Calculated properties

| formula | symmetry | case | method | remark | result |
|---|---|---|---|---|---|
| SrEu2NpO6 | C2/m, monoclinic | - | r2SCAN+U | - | states at the Fermi level per eV per atom of its element (Sr 4d) 0.021; states at the Fermi level per eV per atom of its element (Eu 5d) 0.020; states at the Fermi level per eV per atom of its element (Eu 4f) 4.83; states at the Fermi level per eV per atom of its element (Np 6d) 0.011; states at the Fermi level per eV per atom of its element (Np 5f) 0.17; states at the Fermi level per eV per atom of its element (O 2p) 0.049 |
| RbCdCl3 | Pnma | Mn on Cd's site, in the growth that favours it most | r2SCAN+rVV10 with HSE06 band edges | - | formation energy with Fermi level at valence band top (charge +2) -1.98 eV; formation energy with Fermi level at valence band top (charge +1) -1.51 eV; formation energy with Fermi level at valence band top (charge -1) 5.43 eV |
| HgGaSbTe | R3m, rhombohedral | mobile holes (h⁺) | r2SCAN with spin–orbit coupling | The undoped crystal's own electrons and holes change the coefficient by 10 μV/K or more up to 10¹⁸ per cm³ at 300 K, up to 10¹⁹ at 600 K and up to 10²⁰ at 900 K, and the second set's often at heavier doping and lower temperature too. Those values, of which some even have their sign reversed, hang on the gap, and on giving electrons and holes the same relaxation time. r2SCAN can close a real gap. HSE06 gives these bands a gap of 0.01 eV | Seebeck coefficient at 600 K (doping 1e+18 per cm³) -51 μV/K; Seebeck coefficient at 600 K (doping 1e+19 per cm³) 102 μV/K; Seebeck coefficient at 600 K (doping 1e+20 per cm³) 130 μV/K |
| seligmannite (PbCuAsS3) | - | - | r2SCAN+rVV10 | - | net magnetic moment 0.00 μB/atom |
| Ni2SiO4 | Pnma | - | r2SCAN+U | - | hole mass (along b) 2.9 m_e; hole mass (along a) 28 m_e |
| YCoGa3Ge | I4mm | - | DFT (r2SCAN) | - | resistivity times mean free path along worst axis 84.0 ×10⁻¹⁶ Ω m² |
| Ti2PtCu | I4/mmm | - | DFT (r2SCAN) | - | plasma frequency 5.12 eV; rms Fermi velocity 4.11 ×10⁵ m/s; resistivity times mean free path 8.19 ×10⁻¹⁶ Ω m²; lowest plasma frequency 5.09 eV; highest plasma frequency 5.19 eV; resistivity times mean free path along best axis 7.81 ×10⁻¹⁶ Ω m² |
| Sc2VO5 | Pna2_1, orthorhombic | - | hybrid DFT (HSE06) | - | sizes of the largest moments within atomic spheres (V) 0.73 μB |